Simulation summary

crystal, symmetry, case, functional, remark, result
chalcopyrite BeSiN2, -, "Al at the Be position, in the growth that favours it most", r2SCAN with HSE06 band edges, -, formation energy ΔEf with the Fermi level at the center of the bandgap -0.43 eV
PdPtTiY, F-43m, -, vdW-DF2, -, density of states within about 0.2 eV of the Fermi energy 1.338 states/eV per atom; mean magnitude of the group velocity on the Fermi surface 2.608 10⁵ m/s
CsYTe3O8, R-3, on the r2SCAN structure, QSGW with the vertex, -, computed direct gap Eg^dir 6.13 eV
beta-Cu2V2O7, C2/c, "(011) surface, ending in O over O and 3 O, from the bulk band edges", HSE06, -, surface ionisation energy 9.00 eV
Ag2CuPSe4, I-4, -, r²SCAN, -, Vzz(Se) 43.3 ×10²¹ V/m²; asymmetry parameter η of the Se EFG tensor 0.06
Ni2La3As2N3, I4/mmm, -, r²SCAN, -, C_abs/V of a small sphere in water (400–700 nm) 11 μm²/μm³; C_abs/V of a small sphere in water (700–1350 nm) 11 μm²/μm³
SrNa2SbF, P4/mmm, -, PBEsol, -, lowest optical phonon frequency at Γ (imaginary shown as negative) 77.71 cm^-1
PdCo2Ti2, P4/mbm, -, r²SCAN, -, perceptual lightness L* 79; CIELAB red-green coordinate a* 2; colour coordinate b* -3; CIELAB chroma 4
SrPdS2, Cmcm, -, r2SCAN shifted to the HSE06 gap, -, computed absorption threshold measured from the band-gap energy 0.28 eV; absorption threshold for vertical transitions at α = 10 μm⁻¹ 2.64 eV; optical absorption coefficient for vertical transitions at a wavelength of 589 nm 3.5 per μm; limiting efficiency of a 0.5-micrometre-thick solar cell based on the direct absorption spectrum 23.4 %
BiMgSrF, P4/nmm, at 300 K, r2SCAN+rVV10, -, frequency at 50% cumulative lattice thermal conductivity for 100 nm grains 59 cm^-1; frequency at 90% cumulative lattice thermal conductivity for 100 nm grains 218 cm^-1
a-AsTeS (atomic ratio As:Te:S = 44:37:19), -, -, r2SCAN+rVV10, a learned potential made the glass, mass density ρm 4.765 g/cc; elastic modulus (E) 19.947 GPa; mean coordination number ⟨r⟩ 2.470; mean bond distance 2.529 Å; formation energy per atom 0.058 eV atom⁻¹
Ru2SrO6, P-31m, -, optB88-vdW, -, lowest optical phonon frequency at Γ (imaginary shown as negative) 94.21 cm^-1
C12H16Cl2CuN8, C2/c, -, r2SCAN+rVV10, -, spin splitting between the valence band edges 0.03 eV; absolute difference between majority- and minority-spin CBM energies 2.11 eV
SrPt2AlGe, P4/nmm, -, r²SCAN, -, "ħω_p 5.04 eV; vF,rms 6.08 ×10⁵ m/s; product of resistivity and mean free path 12.1 ×10⁻¹⁶ Ω m²; plasma frequency along the direction where it is lowest 3.91 eV; ωp,max 5.52 eV; ρλ along the most favorable axis 9.73 ×10⁻¹⁶ Ω m²"
Au3Ge, P6_3/mmc, -, AM05, doubtful: it includes the strain energy of another functional's geometry, heat of formation 0.08 eV atom⁻¹
Sn3Li, I4/mmm, -, r2SCAN+rVV10, -, bulk elastic modulus 48 GPa